Calculated properties

formula; symmetry; method; colour CIELAB (L*); colour CIELAB (a*); colour CIELAB (b*); colour CIELAB (C*)
VMo5B4; P4/m; DFT (r2SCAN); 79; 2; 3; 3
intermetallic CaNi3Al2; No. 191; DFT (r2SCAN); 81; 3; 19; 19
intermetallic ScZr2Pd2; No. 127; DFT (r2SCAN); 80; 0.00; 14; 14
Zr3AgN (zirconium silver nitride); No. 63; DFT (r2SCAN); 79; -2; 10; 10
Cu3Ru4O12; Im-3; r²SCAN+U; 62; 2; -5; 5
La3Ge3Si2; Cmcm; DFT (r2SCAN); 77; 2; 6; 6
intermetallic PtZn5; No. 65; DFT (r2SCAN); 88; -2; 5; 5
intermetallic SmRhIn; No. 189; DFT (r2SCAN); 76; -1; -6; 6
intermetallic RhAl7; No. 225; DFT (r2SCAN); 87; 1; -2; 2
Fe2MnSi (iron manganese silicide); No. 123; DFT (r2SCAN); 81; 1; 3; 3
intermetallic Hf4RuRh3; No. 123; DFT (r2SCAN); 68; 8; 4; 9
HfZrBiP (hafnium zirconium bismuth phosphide); No. 164; DFT (r2SCAN); 74; -1; 3; 3
Ge1 La1 P1 Ru2; No. 107; DFT (r2SCAN); 73; -2; 3; 4
intermetallic ZnGa8; No. 139; DFT (r2SCAN); 97; 0.00; 0.00; 0.00
intermetallic V4Fe3Ru; No. 123; DFT (r2SCAN); 77; 0.00; -2; 2
intermetallic CaMgIrSn; No. 36; DFT (r2SCAN); 73; 4; 5; 6